Crystal & Symmetry & Functional & Highest polar longitudinal frequency [cm-1] \\
\hline
In3GaN4 & Cm & r2SCAN & 636 \\